DFT results

At the r2SCAN level, LaMgSn (P63/mmc) shows an average La Bader charge of 1.17 e, an average Mg Bader charge of 1.31 e and an average Sn Bader charge of -2.47 e.

At the r2SCAN level, Mg7SiN6 (Ibam) shows an average Mg Bader charge of 1.68 e, an average Si Bader charge of 3.13 e and an average N Bader charge of -2.49 e.

According to r2SCAN, Ca3Zn2Al7 (R-3m) has an average Ca Bader charge of 1.30 e, an average Zn Bader charge of -1.16 e and an average Al Bader charge of -0.22 e.

According to r2SCAN+rVV10, ordered Y2AsTe0.5Se0.5 (P2/m) has an average Y Bader charge of 1.75 e, an average As Bader charge of -2.00 e, an average Te Bader charge of -1.46 e and an average Se Bader charge of -1.52 e.

At the r2SCAN level, Cs2SiO2(OH)2 (P-1) shows an average Cs Bader charge of 0.88 e, an average H Bader charge of 0.61 e, an average Si Bader charge of 3.28 e and an average O Bader charge of -1.56 e.

At the r2SCAN level, Y2Mn3Al (R-3m) shows an average Y Bader charge of 1.42 e, an average Mn Bader charge of -0.72 e and an average Al Bader charge of -0.68 e.

According to r2SCAN, Tl3VO4 (Imm2) has an average Tl Bader charge of 0.75 e, an average V Bader charge of 2.22 e and an average O Bader charge of -1.12 e.

According to r2SCAN, MgIn2N2 (R-3m) has an average Mg Bader charge of 1.73 e, an average In Bader charge of 0.96 e and an average N Bader charge of -1.83 e.

According to r2SCAN, ScNi2Ag (P4/mmm) has an average Sc Bader charge of 1.55 e, an average Ni Bader charge of -0.50 e and an average Ag Bader charge of -0.56 e.

At the r2SCAN level, La2TiPdAs2O2 (P-4m2) shows an average La Bader charge of 2.02 e, an average Ti Bader charge of 1.48 e, an average Pd Bader charge of -0.55 e, an average As Bader charge of -1.13 e and an average O Bader charge of -1.35 e.

According to r2SCAN+U+rVV10, MnTeCl6 (C2/m) has an average Mn Bader charge of 1.44 e, an average Te Bader charge of 1.81 e and an average Cl Bader charge of -0.54 e.

According to r2SCAN, Gd (Cmme) has an average Gd Bader charge of 0.00 e.

At the r2SCAN level, K2Pb2Ge2O7 (P-3) shows an average K Bader charge of 0.87 e, an average Pb Bader charge of 1.25 e, an average Ge Bader charge of 2.46 e and an average O Bader charge of -1.31 e.

At the r2SCAN level, Ti4RhIr (C2/m) shows an average Rh Bader charge of -1.52 e and an average Ir Bader charge of -1.90 e.

According to r2SCAN, MgHf2Rh3 (P4/mmm) has an average Mg Bader charge of 1.58 e, an average Hf Bader charge of 1.66 e and an average Rh Bader charge of -1.63 e.

According to r2SCAN, WCr2B4 (Immm) has an average W Bader charge of 1.18 e, an average Cr Bader charge of 0.91 e and an average B Bader charge of -0.75 e.

At the r2SCAN level, Na4UO5 (I4/m) shows an average Na Bader charge of 0.87 e, an average U Bader charge of 2.89 e and an average O Bader charge of -1.27 e.

At the r2SCAN level, TaNbRhIr (I-4m2) shows an average Ta Bader charge of 1.21 e, an average Nb Bader charge of 1.14 e, an average Rh Bader charge of -0.90 e and an average Ir Bader charge of -1.45 e.

At the r2SCAN level, Y2Au3Zn6 (P-62m) shows an average Y Bader charge of 1.85 e, an average Au Bader charge of -1.40 e and an average Zn Bader charge of 0.08 e.

At the r2SCAN+rVV10 level, SrAs3 (C2/m) shows an average Sr Bader charge of 1.43 e and an average As Bader charge of -0.48 e.

According to r2SCAN+U, B1 MnO has an average Mn Bader charge of 1.48 e and an average O Bader charge of -1.48 e.

According to r2SCAN, TaIrAl (I4mm) has an average Ta Bader charge of 0.53 e, an average Ir Bader charge of -2.00 e and an average Al Bader charge of 1.46 e.

According to r2SCAN, Ca3Pd3Ga8 (C2/m) has an average Ca Bader charge of 1.36 e, an average Pd Bader charge of -0.99 e and an average Ga Bader charge of -0.14 e.

At the r2SCAN level, Ba2RhTaO6 (Fm-3m) shows an average Ba Bader charge of 1.59 e, an average Rh Bader charge of 1.43 e, an average Ta Bader charge of 2.92 e and an average O Bader charge of -1.25 e.